First-principles data

Compound, Space group, lab value, Method, Result
Mg2ZnO3, I4/mmm, -, HSE06 hybrid DFT, computed direct gap Eg^dir 5.22 eV
Al2SnO5, Cmcm, -, HSE06 hybrid DFT, computed direct gap Eg^dir 5.23 eV; computed band gap with SOC 5.10 eV; computed minimum direct band gap with spin-orbit coupling 5.23 eV
MgMn5Cr(PO4)6, P1, -, HSE06 hybrid DFT, computed direct gap Eg^dir 3.07 eV
BaYAgSe3, Cmcm, -, HSE06 hybrid DFT, computed direct gap Eg^dir 2.38 eV; computed band gap with SOC 1.99 eV
beta-As2Te3, R-3m, "As2Te3 (monoclinic, C2/m): band gap = 1.0 eV (0 K)", HSE06 hybrid DFT, computed direct gap Eg^dir 0.57 eV
LiGdNiSn, F-43m, -, HSE06 hybrid DFT, computed direct gap Eg^dir 1.11 eV; computed band gap with SOC 0.55 eV
Ca2CuO3, Immm, -, revPBE+D3, computed direct gap Eg^dir 0.36 eV
Pb2Cu(OH)2Cl3, I41/acd, -, HSE06 hybrid DFT, computed direct gap Eg^dir 3.25 eV; computed band gap with SOC 2.89 eV; computed minimum direct band gap with spin-orbit coupling 2.89 eV
ZrTeSe, C2/m, -, HSE06 hybrid DFT, computed direct gap Eg^dir 0.44 eV; computed band gap with SOC 0.00 eV
Mg4MnSe5, Cm, -, HSE06 hybrid DFT, computed direct gap Eg^dir 3.43 eV
chalcopyrite MgSnAs2, -, -, HSE06+D3, computed direct gap Eg^dir 1.47 eV; crystallographic density Dx 4.60 g/cm³; E_hull (compound itself excluded from the hull) 19 meV/atom
K2FeS2F, P-3m1, -, HSE06 hybrid DFT, computed direct gap Eg^dir 2.02 eV
elpasolite Rb2NaGaF6, -, -, r2SCAN meta-GGA, computed direct gap Eg^dir 7.27 eV
Sr3Ge2B6O16, P-1, -, HSE06 hybrid DFT, computed direct gap Eg^dir 6.73 eV; computed band gap with SOC 6.61 eV
CaZn2P2, P-3m1, -, r²SCAN0, computed direct gap Eg^dir 2.78 eV
CuAu-I ordered InGaAs2, P-4m2, "Ga0.5In0.5As (alloy, F-43m): band gap = 0.72 eV (polycrystal, 300 K, direct, n = 5e16 to 2.5e18 cm-3, photoconductivity)", HSE06 hybrid DFT, computed direct gap Eg^dir 0.71 eV; computed band gap with SOC 0.58 eV